Simulation summary

* Ba₇O₂Sb₃ (I4/mmm): r2SCAN+rVV10 imaginary part of the interband dielectric function at 3 eV 8.2, imaginary part of the interband dielectric function at 5 eV 5.7
* CuDyO₈W₂ (P-1): r2SCAN shifted to the HSE06 gap refractive index extrapolated to infinite wavelength 2.23, electronic part of the relative permittivity (ε_el) 4.99, refractive index n (λ = 589 nm) 2.38, long-wavelength birefringence 0.299, Δn at 589 nm 0.432, photon energy hν at the 1 per micron onset of direct absorption 2.58 eV
* Al₂FeIr₂NiZr₂ (P-4m2): DFT-r2SCAN mean sphere-integrated spin moment per Fe atom 1.68 Bohr magnetons
* AgAu₂Ba₄CuO₈ (I4/mmm), at 7.5 GPa: DFT-r2SCAN (remark: doubtful: the average over energy may be far from the value at the Fermi level itself, and can even change the other way) DOS within ~0.4 eV of E_F 0.518 states/eV per atom
* BGeLiS₄ (I-4): DFT-r2SCAN m_n* parallel to the (001) plane 2.2 m₀, electron effective mass m_e* along the c direction 0.70 m₀
* InSeTe₂Y₄ (P2/m): r2SCAN+rVV10 Re ε_r at 633 nm wavelength 2.2, imaginary part of the dielectric function at 633 nm 9.3
* Ti2IrBe (F-43m): DFT-r2SCAN crystallographic density D_x 9.04 g/cm³, density of states at the Fermi energy 0.943 per eV per atom
* GaIr₂Zn₂ (P4/mbm), neutral vacant Zn site, 30-atom cell, from the pure elements: r2SCAN+SOC (remark: doubtful: it includes the strain energy of another functional's geometry) energy of formation 1.5 eV
* In₂IrMg₄Rh (P-6m2): DFT-r2SCAN ΔE_f -0.4 eV atom⁻¹
* Rb7DyFe6O2(PO4)8 (P-1): r2SCAN+U volume 15 A^3/atom
* SiW₉ (Cmmm): DFT-r2SCAN volume 16 A^3/atom
* PS₃Ti₃ (I4₁32): DFT-r2SCAN imaginary part of the interband dielectric function at 0.5 eV 79, imaginary part of the interband dielectric function at 0.75 eV 59, imaginary part of the interband dielectric function at 1 eV 27, imaginary part of the interband dielectric function at 1.25 eV 15, imaginary part of the interband dielectric function at 1.5 eV 11, imaginary part of the interband dielectric function at 2 eV 10
* K₃Na₂P₃Si (Cmce): r2SCAN+rVV10 Bader partial charge averaged over K sites 0.75 e, Bader partial charge averaged over Na sites 0.79 e, Bader partial charge averaged over Si sites 1.63 e, Bader partial charge averaged over P sites -1.82 e
* AgMgBO3 (P-1): SevenNet-0 (machine-learned potential) (remark: without LO-TO splitting) highest Γ-point phonon frequency 1184 1/cm
* rhombohedral LiO₃Ta, B diffusing interstitially, charge state +3: DFT-HSE06 [1 2 -1] migration barrier 1.21 eV
* IrTiZr (Imma): DFT-PBEsol intrinsic resistivity at 300 K 36 μΩ·cm
* P4/mmm FeNi(101) on Cmcm TaB(001): r2SCAN+rVV10 work of separation per unit area 4.73 J/m2, minimum atom–atom distance between film and substrate 2.08 Å, junction contact potential 1.34 eV
* CsCl-type TiZn: DFT-r2SCAN ΔE_f -0.2 eV atom⁻¹
* AgBi₂CuO₂S₂ (P-4m2): N12-SX theoretical energy gap 1.4 eV
* Ca₂Fe₃LaO₈ (Pmc2₁): r2SCAN+U calcium electric field gradient (V_zz) 2.98 ×10²¹ V/m², Ca quadrupolar asymmetry parameter η_Q 0.68, Ca NQCC (absolute value) 2.94 MHz, highest zero-field quadrupole resonance frequency of the Ca nuclei 0.599 MHz, lanthanum electric field gradient (V_zz) -9.90 ×10²¹ V/m², La quadrupolar asymmetry parameter η_Q 0.11
* As₄Co₆In (P-6m2): DFT-r2SCAN average Bader volume per Co atom 11.1 Å³, average Bader volume per In atom 15.9 Å³, average Bader volume per As atom 15.6 Å³
* ordered In₀.₅Al₀.₅P (P-4m2), P self-interstitial, in the growth that favours it most: r2SCAN with HSE06 band edges defect formation energy ΔH_D,q (q = +3, E_F = E_V) 1.87 eV, defect formation energy ΔH_D,q (q = +2, E_F = E_V) 2.21 eV, defect formation energy ΔH_D,q (q = +1, E_F = E_V) 1.86 eV, defect formation energy ΔH_D,q (q = 0, E_F = E_V) 2.91 eV, defect formation energy ΔH_D,q (q = -1, E_F = E_V) 4.26 eV
* MnSiO3 (R-3), -0.8% biaxial strain in the (0001) plane: HISS lowest ω_opt(Γ) (< 0 if imaginary) 184.4 1/cm
* tetragonal Zr₃GeO₈(001) on a tetragonal WSi₂(001) substrate: r2SCAN+rVV10 (remark: this method missed its lab check) optical dielectric constant of the film along the surface normal 4.56
* FK₅O₁₆Pr₄Si₄ (I-4), at 600 K: DFT-r2SCAN phonon frequency below which 50% of the heat is carried for a grain size of 100 nm 54 1/cm, phonon frequency below which 90% of the heat is carried for a grain size of 100 nm 174 1/cm
* As₂BaMg (Fmm2): r2SCAN+SOC (remark: The undoped crystal's own electrons and holes change the coefficient by 10 μV/K or more up to 10²⁰ per cm³ at 300 K, up to 10²¹ at 600 K and up to 10²¹ at 900 K, and the second set's often at heavier doping and lower temperature too. Those values, of which some even have their sign reversed, hang on the gap, and on giving electrons and holes the same relaxation time. r2SCAN usually makes a gap too narrow. HSE06 gives these bands a gap of 0.12 eV) S (undoped, 300 K) -107 uV/K, S (undoped, 600 K) -99 uV/K, S (undoped, 900 K) -106 uV/K
* GeHgNa₂S₄ (Pmn2₁): DFT-HSE06 theoretical energy gap 2.5 eV
* F₃HLi₄ (Pm-3m), -1.5% uniaxial strain along [111]: PET-MAD-S 1.6+D3(BJ) (machine-learned potential) volume 8 A^3/atom
* Ni₄YZn (Cmmm): DFT-r2SCAN stiffness coefficient c44 51.0 GPa, stiffness coefficient c55 88.1 GPa, stiffness coefficient c66 57.1 GPa
* Ca₂Ge₃Pt (Cm): DFT-r2SCAN first-neighbor distance r(Pt–Ge) 2.49 Å, first-neighbor distance r(Ca–Pt) 3.02 Å, first-neighbor distance r(Ca–Ge) 3.03 Å
* AlCa₂Rh₃ (R-3m): DFT-r2SCAN Ca 3d PDOS at E_F (states/eV/Ca atom) 0.14, Rh 4d PDOS at E_F (states/eV/Rh atom) 0.52, Al 3p PDOS at E_F (states/eV/Al atom) 0.31
* Cs9ScO4 (I4/mcm): r2SCAN+rVV10 slope of ln(magnetic moment) vs. ln(volume) -0.16, hydrostatic bulk modulus 3.7 GPa